formula	space group	system	theory	result
CuHg2BSe4	I-42m	(102) surface	DFT (r2SCAN)	specific surface energy 0.2 J m-2
tetragonal CoNi<sub>3</sub>	No. 129	-	DFT (r2SCAN)	cell volume per atom 11 Å³ per atom